Formula, Space group, Case, Functional, Remark, Result
Mo2AsP2, Cm, -, PBEsol, -, density of states within about 0.4 eV of the Fermi level 0.416 states/eV per atom; energy of mixing from Mo2P3 and Mo2As3 in the C2/m structure 8.496 meV/atom
triclinic Zn3PtCa3, P-1, "Fe_Pt center, 1/4 substitution", r2SCAN, -, density of states within about 0.4 eV of the Fermi level 0.591 states/eV per atom; spin polarisation near the Fermi level -4.77 %; net spin moment of the cell 2.28 μB; largest spin moment on one atom 2.842 μB
orthorhombic GaAg14Ge, Amm2, "neutral Ga_i center, supercell size: 32 atoms", HISS, -, density of states within about 0.4 eV of the Fermi level 0.208 states/eV per atom
Co3Zn2B2, Cmmm, no spin, optB88-vdW, "doubtful: the average over energy may be far from the value at the Fermi level itself, and can even change the other way", density of states within about 0.4 eV of the Fermi level 0.787 states/eV per atom